- Sr3Au4Ge4 in Immm: r²SCAN magnetic moment per atom 0.00 μB/atom
- Rb2CuMgF6 in Pmmm: r²SCAN+U magnetic moment per atom 0.00 μB/atom
- Ti2Nb3N5 in P-6m2: LDA (VWN) magnetic moment per atom 0.00 μB/atom
- Np2C3 in I-43d: r²SCAN magnetic moment per atom 0.00 μB/atom; vs measured: saturation moment per atom 0.32 μB (Pu2C3 type)
- CoPdF6 in R-3: r²SCAN+U magnetic moment per atom 0.38 μB/atom
- FeVSi22O48 in P1: r²SCAN (remark: the magnetic order is undecided) magnetic moment per atom 0.07 μB/atom
- Co2AgAl in P4/mmm, on the lattice of Co2CuAl: PBEsol magnetic moment per atom 0.45 μB/atom
- Sc8RhTi31N40 in P4/m: r²SCAN magnetic moment per atom 0.00 μB/atom
- Al2O3 in Pnma: HSE06 magnetic moment per atom 0.00 μB/atom
- LiBaYTe3 in Cmcm: r²SCAN magnetic moment per atom 0.00 μB/atom
- MnAgZnIn in P4mm: r²SCAN magnetic moment per atom 0.89 μB/atom
- Hf4CoAg in P4/mmm: PBEsol (remark: the magnetic order is undecided) magnetic moment per atom 0.00 μB/atom
- Al2GeSe4 in R-3m: r²SCAN+rVV10 magnetic moment per atom 0.00 μB/atom
- NiTi2V2N3 in P-3m1: r²SCAN (remark: the magnetic order is undecided) magnetic moment per atom 0.16 μB/atom
- Pb(O2)Br2 in C2/m: r²SCAN+rVV10 magnetic moment per atom 0.00 μB/atom
- Fe3Co4Si in I4/mmm: r²SCAN magnetic moment per atom 1.97 μB/atom